Computed values

| Crystal | Space group | Functional | Result |
|---|---|---|---|
| Cu4SiS4 | #62 | DFT (r2SCAN) | volume of the unit cell (Z = 4) 592.9 Å³ |
| Ca3CuN2O | #123 | DFT (PBEsol) | volume of the unit cell (Z = 1) 101.8 Å³; volume per atom 14.55 Å³ |